Simulation summary

When Ba3Mg9Ag2 [Immm] is calculated with r²SCAN, the 400–700 nm absorption cross section per volume of a sphere in water in the small-particle limit is 29 μm²/μm³ and the 700–1350 nm absorption cross section per volume of a sphere in water in the small-particle limit is 4.4 μm²/μm³.

When TmFe2B2 [I4/mmm] is calculated with r²SCAN, the 400–700 nm absorption cross section per volume of a sphere in water in the small-particle limit is 14 μm²/μm³ and the 700–1350 nm absorption cross section per volume of a sphere in water in the small-particle limit is 5.3 μm²/μm³.

When Pt3Au2Ga8 [Cmmm] is calculated with r²SCAN, the 400–700 nm absorption cross section per volume of a sphere in water in the small-particle limit is 15 μm²/μm³ and the 700–1350 nm absorption cross section per volume of a sphere in water in the small-particle limit is 3.9 μm²/μm³.

When Sc2ZnGa8 [P4/mmm] is calculated with r²SCAN, the 400–700 nm absorption cross section per volume of a sphere in water in the small-particle limit is 9.3 μm²/μm³ and the 700–1350 nm absorption cross section per volume of a sphere in water in the small-particle limit is 3.0 μm²/μm³.

When MgZn12 [I4/mmm] is calculated with r²SCAN, the 400–700 nm absorption cross section per volume of a sphere in water in the small-particle limit is 6.0 μm²/μm³ and the 700–1350 nm absorption cross section per volume of a sphere in water in the small-particle limit is 1.8 μm²/μm³.

We ran r2SCAN+rVV10 on BaCu3Te3 [P63/m] and found that its 400–700 nm absorption cross section per volume of a sphere in water in the small-particle limit is 4.5 μm²/μm³ and its 700–1350 nm absorption cross section per volume of a sphere in water in the small-particle limit is 12 μm²/μm³.

When Pt6Cu5Si [Cmmm] is calculated with r²SCAN, the 400–700 nm absorption cross section per volume of a sphere in water in the small-particle limit is 16 μm²/μm³ and the 700–1350 nm absorption cross section per volume of a sphere in water in the small-particle limit is 5.1 μm²/μm³.

We ran r²SCAN on Sc6NiSb2 [P-62m] and found that its 400–700 nm absorption cross section per volume of a sphere in water in the small-particle limit is 16 μm²/μm³ and its 700–1350 nm absorption cross section per volume of a sphere in water in the small-particle limit is 6.7 μm²/μm³.

When LiMgPdSn-type MnFeCoSi is calculated with r²SCAN, the 400–700 nm absorption cross section per volume of a sphere in water in the small-particle limit is 15 μm²/μm³ and the 700–1350 nm absorption cross section per volume of a sphere in water in the small-particle limit is 6.1 μm²/μm³.

We ran r²SCAN on Sc4NS2 [Cmmm] and found that its 400–700 nm absorption cross section per volume of a sphere in water in the small-particle limit is 28 μm²/μm³ and its 700–1350 nm absorption cross section per volume of a sphere in water in the small-particle limit is 8.3 μm²/μm³.

We ran r2SCAN+rVV10 on Ag2HgGeTe4 [I-42m] and found that its 400–700 nm absorption cross section per volume of a sphere in water in the small-particle limit is 9.1 μm²/μm³ and its 700–1350 nm absorption cross section per volume of a sphere in water in the small-particle limit is 4.9 μm²/μm³.

When HfTa5 [Cmmm] is calculated with r²SCAN, the 400–700 nm absorption cross section per volume of a sphere in water in the small-particle limit is 21 μm²/μm³ and the 700–1350 nm absorption cross section per volume of a sphere in water in the small-particle limit is 3.1 μm²/μm³.

We ran r²SCAN on HfPd3Ga2 [P-3m1] and found that its 400–700 nm absorption cross section per volume of a sphere in water in the small-particle limit is 18 μm²/μm³ and its 700–1350 nm absorption cross section per volume of a sphere in water in the small-particle limit is 6.7 μm²/μm³.

When La2Au4InSi3 [P-4m2] is calculated with r²SCAN, the 400–700 nm absorption cross section per volume of a sphere in water in the small-particle limit is 14 μm²/μm³ and the 700–1350 nm absorption cross section per volume of a sphere in water in the small-particle limit is 6.8 μm²/μm³.

When Co2Al [Cmmm] is calculated with r²SCAN, the 400–700 nm absorption cross section per volume of a sphere in water in the small-particle limit is 19 μm²/μm³ and the 700–1350 nm absorption cross section per volume of a sphere in water in the small-particle limit is 5.4 μm²/μm³.

When Mo3IrB3 [Cmcm] is calculated with r²SCAN, the 400–700 nm absorption cross section per volume of a sphere in water in the small-particle limit is 12 μm²/μm³ and the 700–1350 nm absorption cross section per volume of a sphere in water in the small-particle limit is 3.2 μm²/μm³.

When BaMg5Ge2 [Immm] is calculated with r²SCAN, the 400–700 nm absorption cross section per volume of a sphere in water in the small-particle limit is 11 μm²/μm³ and the 700–1350 nm absorption cross section per volume of a sphere in water in the small-particle limit is 4.0 μm²/μm³.

We ran r²SCAN on Ta6RhPd [Pm-3] and found that its 400–700 nm absorption cross section per volume of a sphere in water in the small-particle limit is 9.5 μm²/μm³ and its 700–1350 nm absorption cross section per volume of a sphere in water in the small-particle limit is 3.0 μm²/μm³.

We ran r²SCAN on Nb5RuPt4 [P4/mmm] and found that its 400–700 nm absorption cross section per volume of a sphere in water in the small-particle limit is 11 μm²/μm³ and its 700–1350 nm absorption cross section per volume of a sphere in water in the small-particle limit is 3.9 μm²/μm³.

When LaAg2SnSe4 [P2/m] is calculated with r2SCAN+rVV10, the 400–700 nm absorption cross section per volume of a sphere in water in the small-particle limit is 8.2 μm²/μm³ and the 700–1350 nm absorption cross section per volume of a sphere in water in the small-particle limit is 5.8 μm²/μm³.

When SrNi2Cu [R-3m] is calculated with r²SCAN, the 400–700 nm absorption cross section per volume of a sphere in water in the small-particle limit is 20 μm²/μm³ and the 700–1350 nm absorption cross section per volume of a sphere in water in the small-particle limit is 6.2 μm²/μm³.

We ran r²SCAN on WC-type molybdenum mononitride [P-6m2] and found that its 400–700 nm absorption cross section per volume of a sphere in water in the small-particle limit is 22 μm²/μm³ and its 700–1350 nm absorption cross section per volume of a sphere in water in the small-particle limit is 2.9 μm²/μm³.

When Ce6Pd6P17 [I-43m] is calculated with r²SCAN, the 400–700 nm absorption cross section per volume of a sphere in water in the small-particle limit is 9.4 μm²/μm³ and the 700–1350 nm absorption cross section per volume of a sphere in water in the small-particle limit is 2.9 μm²/μm³.

When Mg2ZnIn2 [Amm2] is calculated with r²SCAN, the 400–700 nm absorption cross section per volume of a sphere in water in the small-particle limit is 6.0 μm²/μm³ and the 700–1350 nm absorption cross section per volume of a sphere in water in the small-particle limit is 1.9 μm²/μm³.

We ran r²SCAN on Zr2NiIr [Amm2] and found that its 400–700 nm absorption cross section per volume of a sphere in water in the small-particle limit is 13 μm²/μm³ and its 700–1350 nm absorption cross section per volume of a sphere in water in the small-particle limit is 4.7 μm²/μm³.

When Mg5HfRh6 [Cmmm] is calculated with r²SCAN, the 400–700 nm absorption cross section per volume of a sphere in water in the small-particle limit is 21 μm²/μm³ and the 700–1350 nm absorption cross section per volume of a sphere in water in the small-particle limit is 6.8 μm²/μm³.

We ran r²SCAN on V2AuGa [P4/mmm] and found that its 400–700 nm absorption cross section per volume of a sphere in water in the small-particle limit is 10 μm²/μm³ and its 700–1350 nm absorption cross section per volume of a sphere in water in the small-particle limit is 6.2 μm²/μm³.

We ran r²SCAN on ZrTi4Ni2 [Cmmm] and found that its 400–700 nm absorption cross section per volume of a sphere in water in the small-particle limit is 14 μm²/μm³ and its 700–1350 nm absorption cross section per volume of a sphere in water in the small-particle limit is 4.2 μm²/μm³.

When Rh5SnSi [P4/mmm] is calculated with r²SCAN, the 400–700 nm absorption cross section per volume of a sphere in water in the small-particle limit is 13 μm²/μm³ and the 700–1350 nm absorption cross section per volume of a sphere in water in the small-particle limit is 4.2 μm²/μm³.

We ran r²SCAN on ScAu4 [I4/m] and found that its 400–700 nm absorption cross section per volume of a sphere in water in the small-particle limit is 14 μm²/μm³ and its 700–1350 nm absorption cross section per volume of a sphere in water in the small-particle limit is 3.7 μm²/μm³.

We ran r2SCAN+rVV10 on Ba2La2Bi2P [I4/mmm] and found that its 400–700 nm absorption cross section per volume of a sphere in water in the small-particle limit is 13 μm²/μm³ and its 700–1350 nm absorption cross section per volume of a sphere in water in the small-particle limit is 4.4 μm²/μm³.

We ran r²SCAN on Pt5Cu2 [C2/c] and found that its 400–700 nm absorption cross section per volume of a sphere in water in the small-particle limit is 13 μm²/μm³ and its 700–1350 nm absorption cross section per volume of a sphere in water in the small-particle limit is 2.7 μm²/μm³.